Simulation summary

r2SCAN predicts that Fe5Ir4 [#139] has a theoretical band gap of 0.00 eV.

r2SCAN predicts that Ce2TaIr4Si3 [P-4m2] has a product of resistivity and electron mean free path along the least favourable axis of 105 ×10⁻¹⁶ Ω m².

r2SCAN gives RbGe3NbO9 [P-6c2] a centre wavenumber of the strongest Raman band of 453 cm⁻¹, a Raman peak area percent (strongest line) of 28, a Raman efficiency of the strongest peak of 110 ×10⁻⁹ per cm per sr, a Raman scattering efficiency integrated over the whole spectrum of 400 ×10⁻⁹ per cm per sr and an orientationally averaged clamped-ion permittivity of 3.14.

r2SCAN+rVV10 shifted to the HSE06 gap predicts that FrBaSbS4 [#11] has an index of refraction at 589 nm for light polarized 49° from the c-axis of 2.14, a b-axis refractive index at 589 nm of 2.18 and a principal refractive index at 589 nm (31° from a) of 2.21.

r2SCAN gives Ca3Au4 [#148] a B0 of 58 GPa.

r2SCAN with HSE06 band edges predicts that As vacancy in NaCdAs [Pnma] (in the growth that favours it most) has an E_form at the VBM (q = +2) of 1.20 eV, an E_form at the VBM (q = +1) of 0.87 eV and an E_form at the VBM (q = 0) of 1.10 eV.

r2SCAN gives HfRh6Zn5 [#65] an intraband plasma frequency of 4.70 eV, a root-mean-square Fermi velocity of 5.75 ×10⁵ m/s, a λ × ρ0 of 13.2 ×10⁻¹⁶ Ω m², a smallest intraband plasma frequency of 4.20 eV, a maximum plasma energy ħω_p of 5.42 eV and a ρλ product along the best axis of 10.4 ×10⁻¹⁶ Ω m².

r2SCAN predicts that Ru3IrO8 [#71] has an unscreened free-carrier plasma energy ħω_p of 2.55 eV, a smallest eigenvalue of the unscreened plasma frequency tensor of 2.43 eV, a lowest plasmon excitation energy of 10.52 eV, a localised surface plasmon Q factor (−ε1/ε2) for 633 nm light of 0.33, a solar-weighted absorptance of an optically thick sample of 57 % and a VLT (10 nm film) of 65 %.

r2SCAN+U gives olivine lithium iron arsenate [#62] a phonon free energy Fph(50 K) of 70 meV per atom, a phonon free energy Fph(100 K) of 69 meV per atom, a phonon free energy Fph(200 K) of 60 meV per atom, a phonon free energy Fph(298 K) of 44 meV per atom, a phonon free energy Fph(600 K) of -41 meV per atom and a phonon free energy Fph(1000 K) of -208 meV per atom.

r2SCAN+rVV10 predicts that C11H8Cl2CuN2O [#2] has a Nv at 300 K of 4.4e+20 cm⁻³, an energy separation to the next valence band of the same spin of 0.00 eV and a splitting between the highest spin-up and highest spin-down valence states of 0.09 eV.

r2SCAN+U+rVV10 gives FeBrCl [#36] an effective mass of holes in the b direction of 2.3 mₑ and a hole effective mass along a of 6.8 mₑ.

r2SCAN gives ZrTi2TaN4 [P2/m] a size of the Ta NMR quadrupolar coupling CQ of 167 MHz and a Ta NQR frequency ν_NQR (highest line) of 32.8 MHz.